{"formula": "MgSiS3", "sg": "R-3", "xc": "PBEsol", "remark": "without LO-TO splitting", "highest-frequency Γ mode without LO–TO splitting [cm-1]": 462}
{"formula": "Mg3CdZn4O8", "sg": "Pm", "case": "+1.5% shear strain between [001] and [010]", "xc": "r2SCAN+D3(BJ)", "directional harmonic mean hole mass ⟨1/mh*⟩⁻¹ [m₀]": 0.817}
{"formula": "ordered ZnS0.5Se0.5", "sg": "P3m1", "xc": "revTPSS", "calculated Eg [eV]": 1.8}
{"formula": "ordered BiSbS1.5Se1.5", "sg": "R3m", "case": "+1% [1-100] uniaxial strain", "xc": "PBE+D3(BJ)", "strain averaged over the two transverse directions [%]": -0.335}
{"formula": "padmaite (PdBiSe)", "xc": "PET-OMAD-S (machine-learned potential)", "mean atomic volume [Å³ per atom]": 22}
{"formula": "pyrochlore Lu2Sn2O7", "xc": "r²SCAN", "D_calc [g/cc]": 8.50, "energy relative to the most stable decomposition products [meV per atom]": -18, "cohesion energy [eV atom⁻¹]": 5.98}
{"formula": "costibite CoSbS", "sg": "Pmn21", "xc": "r2SCAN+rVV10", "D_calc [g/cc]": 7.00, "energy relative to the most stable decomposition products [meV per atom]": 13, "cohesion energy [eV atom⁻¹]": 4.01, "experiment": "density 6.87 g/cm³ (marcasite type, 298 K, ordered, mineral costibite, X-ray density)"}
{"formula": "TlZnMoO4(OH)", "sg": "Pnma", "xc": "r2SCAN+rVV10", "D_calc [g/cc]": 6.19, "energy relative to the most stable decomposition products [meV per atom]": -8, "cohesion energy [eV atom⁻¹]": 4.66}
{"formula": "W3OsC3", "sg": "P3m1", "xc": "r2SCAN+rVV10", "magnetic moment per atom [μB per atom]": 0.0}
{"formula": "Ta4Cu3", "sg": "P6/mmm", "xc": "r²SCAN", "D_calc [g/cc]": 14.33, "cohesion energy [eV atom⁻¹]": 6.20, "electronic DOS g(EF) [per eV per atom]": 0.68}
{"formula": "InGa4BiSb4", "sg": "I-4", "xc": "r2SCAN+rVV10", "D_calc [g/cc]": 5.99, "energy relative to the most stable decomposition products [meV per atom]": 14, "cohesion energy [eV atom⁻¹]": 3.01}
{"formula": "ordered GaTe0.5Se0.5", "sg": "R3m", "case": "sheet, 2-layer", "xc": "r2SCAN+D3(BJ)", "cleavage energy [J/m²]": 0.3}
{"formula": "BiMg2GaS5", "sg": "P3m1", "case": "gap: HSE06, wavelength: 500, thickness: 500", "xc": "an independent-particle absorption spectrum (r2SCAN, shifted to HSE06's gap)", "calculated absorption onset relative to the band gap [eV]": 0.44, "refractive index at a wavelength of 500 nm": 2.89, "birefringence at 500 nm": 0.046}
{"formula": "FeSi-type PtAl", "case": "at 2.5 gigapascals", "xc": "PET-OMAD-S (machine-learned potential)", "polycrystalline shear modulus in the Voigt-Reuss-Hill approximation [GPa]": 74.97, "VRH Young's modulus [GPa]": 199.4, "C11 [GPa]": 305.1, "C12 [GPa]": 141.0, "C44 [GPa]": 70.59, "ν_VRH": 0.330}
{"formula": "CuIn2O4", "sg": "Fd-3m", "xc": "LDA", "remark": "doubtful: a missing or small moment may come from starting with too little spin, or none", "density of states within about 0.4 eV of the Fermi energy [states/eV per atom]": 0.628}
{"formula": "ordered CdS0.5Se0.5", "sg": "P63mc", "xc": "r²SCAN", "calculated Eg (direct) [eV]": 1.169}
{"formula": "Cu2AlCrO4", "sg": "R-3m", "xc": "r2SCAN+U", "mean atomic volume [Å³ per atom]": 10}
{"formula": "Cs2PdCl2F3", "sg": "I4/mmm", "xc": "r²SCAN", "formation energy [eV atom⁻¹]": -2.0}
{"formula": "Bi2Ge7Te10", "sg": "R-3m", "xc": "r2SCAN+rVV10", "formation energy [eV atom⁻¹]": -0.1}
{"formula": "TlCrS2", "sg": "R3m", "xc": "r²SCAN", "CBM effective mass [m₀]": 0.51}
{"formula": "MoW2", "sg": "I4/mmm", "xc": "PET-OMAD-S (machine-learned potential)", "lowest ω_opt(Γ) (< 0 if imaginary) [cm-1]": 143.8}
{"formula": "ordered MoAs0.5P0.5", "sg": "P-6m2", "xc": "PBEsol", "electrical resistivity at 300 K [μΩ-cm]": 12}
{"formula": "Ca2ZnGe3", "sg": "P63/mmc", "xc": "r²SCAN", "magnetic moment per atom [μB per atom]": 0.0}
{"formula": "LaSbO3", "sg": "P21/c", "xc": "r²SCAN", "calculated smallest valence-to-conduction band separation at the same k-point [eV]": 2.63}
{"formula": "NaZn4As3", "sg": "R-3m", "xc": "PBE", "formation energy [eV atom⁻¹]": -0.3}
{"formula": "MnFe3B2", "sg": "Fmm2", "xc": "r²SCAN", "max. atomic moment [Bohr magnetons]": 2.63, "spontaneous magnetization [T]": 2.01, "magnitude of the spin polarisation P at the Fermi energy [%]": 25, "energetic preference for ferromagnetism over the lowest-lying alternative ordering [meV per magnetic atom]": 85}
{"formula": "AgBiTe2", "sg": "R-3m", "xc": "r²SCAN", "magnetic moment per atom [μB per atom]": 0.0}
{"formula": "BaPaP2", "sg": "R-3m", "xc": "PBEsol, from the Fermi surface", "average plasma frequency [eV]": 2.51}
{"formula": "MgIn2SnP4", "sg": "Pmn21", "xc": "r2SCAN+rVV10 with independent particles and r2SCAN+rVV10's gap", "independent-particle electronic dielectric constant": 9.04, "variation of the optical absorption onset with polarisation [eV]": 0.10}
{"formula": "RhNbO4", "sg": "Cmm2", "xc": "r²SCAN", "D_calc [g/cc]": 6.42, "energy relative to the most stable decomposition products [meV per atom]": -8, "cohesion energy [eV atom⁻¹]": 5.94}
{"formula": "AlInGa2Sb4", "sg": "Pm", "xc": "PET-OMAD-S (machine-learned potential)", "mean atomic volume [Å³ per atom]": 30}
{"formula": "NiMnTiO4", "sg": "Imma", "case": "transition: Curie", "xc": "r2SCAN+U fit to orders, Monte Carlo", "TC from Jij fitted to energies of spin configurations [K]": 70}